First-principles data

Q: What does PET-OMat-S (machine-learned potential) give for WZr₄ (I4/m)?
A: The conventional cell volume (Z = 2) is 216.5 Å³.

Task: estimate the r²SCAN+D4 result for BiGa₃GeLiSb (R3m).
Answer: conventional cell volume (hexagonal axes, 21 atoms) 509.7 Å³ and volume per atom 24.27 Å³